First-principles data

r²SCAN+rVV10 with HSE06 band edges predicts that a fcc Ag(111) contact on aragonite-type LaBO3(100), lattice match 2 (remark: this method failed a lab check: a barrier's change between two metals on one substrate) has an electron injection barrier of 3.17 eV and a hole injection barrier of 3.57 eV.
r²SCAN+rVV10 with HSE06 band edges predicts that NiAl(110)/CaZrO3(001) (orthorhombic perovskite type) has an electron injection barrier of 1.67 eV.
r²SCAN+rVV10 with HSE06 band edges gives a hexagonal Tm(10-10) contact on tetragonal PrSF(001) (remark: this method failed a lab check: a barrier's change between two metals on one substrate; 4f levels left out) an electron injection barrier of -0.325 eV and a hole injection barrier of 2.40 eV.
r²SCAN+rVV10 with HSE06 band edges predicts that an orthorhombic FeAl3Si2(001) contact on orthorhombic SrHfO3(010) (remark: this method failed a lab check: a barrier's change between two metals on one substrate) has an electron injection barrier of 1.98 eV and a hole injection barrier of 3.77 eV.
r²SCAN+rVV10 with HSE06 band edges predicts that Au(001)/SnO2(110) (rutile type) has an electron injection barrier of 0.03 eV. Experiment gives Au on SnO2 a Schottky barrier for electrons of 0.98 eV (298 K, photoresponse).
r²SCAN+rVV10 with HSE06 band edges predicts that the Ti(10-10)–monolayer HfSe2 interface (remark: the sheet didn't stay whole; this method failed a lab check: a barrier's change between two contacts, against spectra) has an electron injection barrier of 0.472 eV and a hole injection barrier of 0.664 eV.
r²SCAN+rVV10 with HSE06 band edges gives P21/m MoTe2(001) on Fm-3m PrN(100) (remark: this method failed a lab check: a barrier's change between two metals on one substrate; 4f levels left out) an electron injection barrier of 0.19 eV and a hole injection barrier of 0.22 eV.
r²SCAN+rVV10 with HSE06 band edges predicts that Imm2 Cu2GeTe3(010) on F-43m InAs(110) (remark: this method failed a lab check: a barrier's change between two metals on one substrate) has an electron injection barrier of 0.09 eV and a hole injection barrier of 0.20 eV.
r²SCAN+rVV10 with HSE06 band edges gives Ca(001)/Ga2O3(100) (β-gallia structure) an electron injection barrier of -0.32 eV.
r²SCAN with hybrid band edges predicts that amorphous Zn0.9Hf0.1O1.1 on 4H-SiC (remark: a learned potential made the glass; this method failed a lab check: barrier for electrons) has a conduction band discontinuity ΔEc (positive if higher in the insulator) of -1.536 eV.
r²SCAN with HSE06 band edges predicts that Sc5Sn3/InAlP2(001) (remark: this method failed its lab check) has an electron injection barrier of 1.21 eV and a hole injection barrier of 1.02 eV.
r²SCAN with HSE06 band edges predicts that Ca/GaAs(110) (remark: this method failed a lab check: a barrier's change between two contacts on one III–V crystal; this method failed a lab check: a barrier's change between two nitrides or other such compounds on Si or Ge) has an electron injection barrier of 0.55 eV and a hole injection barrier of 0.68 eV. Experiment gives Ca on GaAs a Schottky barrier for electrons of 0.57 eV ((110) face, 300 K, n-type, chemically etched surface, I-V).